DFT results

At the r²SCAN level, NiIr2Zn (#12) shows an occupation n_3d per Ni atom of 8.8, an occupied Ni 3d band center relative to the Fermi level of -2.06 eV, an occupation n_5d per Ir atom of 8.1, an occupied Ir 5d band center relative to the Fermi level of -3.30 eV, an occupation n_3d per Zn atom of 10 and an occupied Zn 3d band center relative to the Fermi level of -7.45 eV.
At the r2SCAN with HSE06 band edges level, a lithium interstitial defect in Bi2O2(SO4) (#15) (growth conditions most conducive to defect formation) (remark: further charges may be stable) shows a formation energy at the VBM for charge state +1 of -0.81 eV.
At the r²SCAN level, ordered inverse spinel Mg2TiO4 shows an average linear thermal expansion coefficient at 300 K of 7.6 10⁻⁶/K, a linear thermal expansivity α averaged over the range 300–1000 K of 9.5 10⁻⁶/K, an αL (full QHA, 300 K) of 7.8 10⁻⁶/K, a mode-averaged Grüneisen parameter ⟨γ⟩ at T = 300 K of 1.25, a thermal pressure coefficient at 300 K of 3.5 MPa/K and a zero-point lattice expansion ΔV/V of 0.93 % of volume. As measured, Mg2TiO4 (qandilite, Fd-3m) has a linear thermal expansion coefficient of 8.3 10⁻⁶/K (powder, 298 K, 25 C term of polynomial fit to lattice parameters over 25-890 C, high-temperature XRD).
At the HSE06 level, Mg12SeS22 (P3) shows a calculated bandgap of 3.47 eV.
According to r2SCAN shifted to the HSE06 gap, Ta3NbS6 (P6322) has a RI (long-wavelength limit) of 3.95, an ε∞ of 15.6, a real part of the complex refractive index at 589 nm of 3.86, a birefringence in the long-wavelength limit of 0.001, a birefringence at 589 nm of 0.068 and a direct optical absorption onset E_onset at 1 μm⁻¹ of 0.80 eV.
According to r²SCAN, Mg6RhCu2 (#164) has a formation enthalpy of -0.11 eV/atom.
According to r2SCAN+rVV10 with HSE06 band edges, a Mn2Au (001) [I4/mmm]/WSe2 (0001) [P63/mmc] stack (remark: this method failed a lab check: a barrier's change between two metals on one substrate) has a φBn of 0.45 eV and a φBp of 0.96 eV.
According to HSE06, In2AlP3 (#44) has a calculated lowest direct bandgap of 2.18 eV and a calculated fundamental gap including spin–orbit effects of 2.17 eV.
At the r²SCAN level, BiMgO3(010) surface (#14) (O termination above 2 O) shows an outward displacement of the outermost O atoms relative to the slab centre of -0.52 Å.
At the r²SCAN level, MgZrS3 (#11) shows a density of states effective mass for electrons of 1.4 m_e, an effective density of states for electrons at T = 300 K of 4e+19 cm^-3, a gap to the next-higher conduction band of 0.31 eV, a hole effective mass mp* of 0.87 m_e, a hole DOS mass mdh of 0.97 m_e and an effective density of states for holes at T = 300 K of 2.4e+19 cm^-3.
According to r²SCAN, CaPd4ZnSn2 (R-3m) has a Zn quadrupolar coupling constant CQ (absolute value) of 7.56 MHz, a highest nuclear quadrupole resonance frequency of zinc of 2.27 MHz, a main component Vzz of the EFG tensor at Sn of 9.94 ×10²¹ V/m² and a ηQ(Sn) of 0.00.
At the r²SCAN level, ordered MgGa0.8Al0.2 (#123) shows a C11 of 97.7 GPa, a C12 of 31.4 GPa, a C13 of 35.6 GPa, a C33 of 109 GPa, a C44 of 25.8 GPa and a C66 of 35.2 GPa.
At the r²SCAN level, NdMg2Ni9 (#166) shows an average net Bader charge per Nd atom of 1.49 e, an average net Bader charge per Mg atom of 1.59 e and an average net Bader charge per Ni atom of -0.52 e.
According to r2SCAN+rVV10, BaAgScTe3 (#63) has an rms displacement u_rms of Sc along [100] at T = 298 K of 0.111 Å, a √⟨u_b²⟩ of Sc at 298 K of 0.113 Å, a u_rms,∥c(Sc, 298 K) of 0.114 Å, an rms displacement u_rms of Te along [100] at T = 298 K of 0.107 Å, a √⟨u_b²⟩ of Te at 298 K of 0.109 Å and a u_rms,∥c(Te, 298 K) of 0.104 Å.
At the r²SCAN level, dilute boron on the germanium site in Ta2Ge (#62) (remark: with a chemical potential of -0.87 eV for the replaced atom) shows a solution energy relative to the elemental solute of -0.78 eV.
According to r²SCAN, SrPbTi2O6 (#2) has a unit cell dimension a of 3.778 Å, a lattice parameter b of 8.833 Å and a unit-cell parameter c of 9.040 Å.
At the r2SCAN+U level, MnGeF6 (#14) shows a compression modulus of 25 GPa.
At the r2SCAN with HSE06's shift level, glassy S0.67Se0.19Ge0.14 (remark: a learned potential made the glass) shows a RI at 1550 nm of 2.155.
According to r²SCAN, NbO2F (#19) has a main component Vzz of the EFG tensor at Nb of -7.05 ×10²¹ V/m², a ηQ(Nb) of 0.09, a Nb quadrupolar coupling constant CQ (absolute value) of 54.6 MHz, a highest nuclear quadrupole resonance frequency of niobium of 9.09 MHz, a main component Vzz of the EFG tensor at F of 8.62 ×10²¹ V/m² and a ηQ(F) of 0.41.
At the r²SCAN level, Tl6PuO12 (#148) shows a thallium 6s density of states at the Fermi energy per eV per thallium atom of 0.077, a thallium 6p density of states at the Fermi energy per eV per thallium atom of 0.018, a plutonium 6d density of states at the Fermi energy per eV per plutonium atom of 0.003, a plutonium 5f density of states at the Fermi energy per eV per plutonium atom of 0.34 and an oxygen 2p density of states at the Fermi energy per eV per oxygen atom of 0.040.
At the r2SCAN+rVV10 shifted to the HSE06 gap level, TlAg2AsCl6 (#146) shows a n⊥c (λ = 589 nm) of 2.20 and a real part of the refractive index for E ∥ c at 589 nm of 2.19.
At the r²SCAN level, a random mixed crystal of SnxS1−xO2 (x = 0.738) (#136) (remark: The cell didn't keep the structure that is given, since its atoms lie 0.29 Å (rms) from their sites, so its values are those of a distorted form; Its mixing energy is beyond any such alloy's, so the calculation probably failed) shows an average volume per atom of 12.4 Å³/atom.
According to r²SCAN, LuTa2Ge2 (#139) has a formation enthalpy of -0.53 eV/atom.
At the HSE06+SOC level, the InAs/Zn0.5Cd0.5Se0.5625Te0.4375 heterojunction on a (110) InAs substrate shows a valence band offset Ev(InAs) − Ev(Zn0.5Cd0.5Se0.5625Te0.4375) of 0.463 eV, a calculated Eg(InAs) of 0.300 eV and a calculated Eg(Zn0.5Cd0.5Se0.5625Te0.4375) of 1.45 eV.
At the RPA+ on r2SCAN's orbitals level, carbon diffusing interstitially in zinc-blende GaP (q = 0) shows an Em (3D) of 0.66 eV.
According to r²SCAN, SrF4 (#12) (remark: has imaginary modes) has a frequency of the most unstable phonon mode of -20 cm-1 and a phonon cutoff frequency of 636 cm-1.
According to r²SCAN, Ti4PtAl5 (P4/mmm) has an average volume per atom of 15.7 Å³/atom.
According to rMS-RPBEl, Co3Ni3Cu10 (#65) has a magnetic moment per atom of 0.45 Bohr magnetons per atom.
At the RPA+ on HSE06's orbitals level, carbon diffusing interstitially in α-quartz GeO2 (q = 0) (remark: this method missed its lab check) shows a barrier height for migration in the [0 0 1] direction of 2.99 eV.
At the r²SCAN level, Al4BSb5 (#160) shows an average volume per atom of 27.3 Å³/atom.
At the r2SCAN+rVV10 level, La3SbAs (#62) shows an average net Bader charge per La atom of 1.23 e, an average net Bader charge per Sb atom of -1.81 e and an average net Bader charge per As atom of -1.87 e.
According to r²SCAN, ordered Cd0.75Zn0.25O (#215) has a compression modulus of 117 GPa.